Calculated properties

| compound | symmetry | case | observed | theory | result |
|---|---|---|---|---|---|
| trigonal Sr$_{3}$P$_{6}$O$_{6}$N$_{8}$ | P$\bar{3}$, #147 | H in an interstitial position | - | r²SCAN with HSE06 band edges | transition level above valence band (+1/-1) 2.81 eV; transition level below conduction band (+1/-1) 3.20 eV |
| tetragonal SrCu$_{2}$SiS$_{4}$ | I$\bar{4}$2m, #121 | +2.4% (001) biaxial strain | unstrained SrCu2SiS4 (phase not stated): density 3.825 g/cm³ (X-ray density, trigonal) | DFT-r2SCAN | lattice constant a 6.357 Å; lattice constant c 7.868 Å; density 3.876 g/cm³; mean distance to the nearest neighbour 2.315 Å; shortest distance from S to its first shell of neighbours 2.134 Å; longest distance from S to its first shell of neighbours 2.417 Å |
| orthorhombic AgScSnS$_{4}$ | Imma, #74 | electron carriers | - | HSE06 + SOC | Seebeck coefficient at 600 K (doping 1e+18 per cm³) -401 μV/K; Seebeck coefficient at 600 K (doping 1e+19 per cm³) -213 μV/K; Seebeck coefficient at 600 K (doping 1e+20 per cm³) -78 μV/K |
| orthorhombic Sc$_{4}$S$_{3}$ | Cmmm, #65 | - | - | DFT-r2SCAN | density 3.42 g/cm³; energy above competing phases 10 meV/atom; cohesive energy 5.38 eV/atom; states at Fermi level 0.47 per eV per atom |